{"formula": "Ba3 Gd2 Mo1 O9", "sg": "C2/c, monoclinic", "xc": "DFT (r2SCAN)", "unit cell volume [Å³]": 946.2, "number of atoms in the cell": 60}